[r2SCAN meta-GGA] tetragonal ZrGa3 (I4/mmm, no. 139): unit cell volume = 137.5 Å³, number of formula units Z = 2
[r2SCAN meta-GGA] cubic BaSnF6 (barium hexafluorostannate) (Fm-3m, no. 225): unit cell volume (Z = 4) = 758.2 Å³, volume per atom = 23.69 Å³
[MACE-MPA-0+D3(BJ) (machine-learned potential)] monoclinic Li2H8AsPC2O6 (P21, no. 4): unit cell volume = 422.3 Å³, number of formula units Z = 2
[r2SCAN meta-GGA] MnPd2 (Pnma): unit cell volume (Z = 4) = 178.2 Å³
[CHGNet 0.3.0 (machine-learned potential)] tetragonal CoNi5Cu4 (P4/mmm, no. 123): unit cell volume (10 atoms) = 111.6 Å³
[r2SCAN meta-GGA] AlRhF8 (C2/m): unit cell volume (20 atoms) = 242.4 Å³
[MACE-MPA-0+D3(BJ) (machine-learned potential)] RbCdInI4Br2 (C2): unit cell volume (18 atoms) = 729.4 Å³
[DFT (PBEsol)] Be2Zn3S4Se (R3m): unit cell volume (hexagonal axes, 30 atoms) = 532.9 Å³
[r2SCAN meta-GGA] orthorhombic La3Ni2Cu9 (Immm, no. 71): unit cell volume = 461.7 Å³, number of formula units Z = 2
[SevenNet-l3i5 (machine-learned potential)] monoclinic In8SiGe3O4 (C2, no. 5): unit cell volume = 748.0 Å³, number of atoms in the cell = 32
[MACE-MPA-0 (machine-learned potential)] rhombohedral HfTi4Al2N7 (R3m, no. 160): unit cell volume (hexagonal axes, Z = 3) = 406.3 Å³
[optB86b-vdW] modified-fluorite ruthenium dioxide: unit cell volume = 114.0 Å³, number of atoms in the cell = 12, volume per atom = 9.500 Å³
[DFT (PBEsol)] tetragonal SrPd2P2 (I4/mmm, no. 139): unit cell volume = 172.3 Å³, number of atoms in the cell = 10, volume per atom = 17.23 Å³
[DFT-LDA] tetragonal LaAlSi (I41md, no. 109): unit cell volume = 262.1 Å³, number of formula units Z = 4
[r²SCAN+rVV10] tetragonal Nd4SbTe3 (I4/mmm, no. 139): unit cell volume (Z = 2) = 512.3 Å³
[HSE06 hybrid DFT] Hf3Ni4 (I4/mmm): unit cell volume (Z = 2) = 215.1 Å³, volume per atom = 15.36 Å³
[r2SCAN meta-GGA] orthorhombic YPd2Si (Pnma, no. 62): unit cell volume = 280.3 Å³, number of formula units Z = 4
[optB88-vdW] monoclinic ordered KCl0.5Br0.5 (C2/m, no. 12): unit cell volume (16 atoms) = 528.3 Å³, volume per atom = 33.02 Å³
[r2SCAN meta-GGA] orthorhombic ZrRhGe (Pnma, no. 62): unit cell volume (12 atoms) = 200.5 Å³
[r2SCAN meta-GGA] tetragonal LaAuGa3 (I4mm, no. 107): unit cell volume = 205.4 Å³, number of atoms in the cell = 10
[r²SCAN+rVV10] hexagonal Sc10Ge3Te3 (P-62m, no. 189): unit cell volume (16 atoms) = 337.9 Å³
[DFT (PBEsol)] SiGe3O8 (P2/m): unit cell volume = 108.2 Å³, number of formula units Z = 1
[r2SCAN meta-GGA] tetragonal Ni2Pt9Zn (P4/mmm, no. 123): unit cell volume = 173.2 Å³, number of atoms in the cell = 12
[DFT (PBE)] RhGe (P63/mmc): unit cell volume (Z = 2) = 64.88 Å³